Calculated properties

formula, symmetry, theory, pressure dependence of the mean index of refraction d⟨n⟩/dP [10⁻³ per GPa], maximum stress-optic coefficient [per TPa], largest longitudinal-mode acousto-optic figure of merit [10⁻¹⁵ s³/kg], Brillouin figure (n⁷p²/ρv)_max [10⁻⁹ m² s/kg]
RbCl₃, #166, r2SCAN+rVV10, 40.66, 47.1, 66.86, 1067.2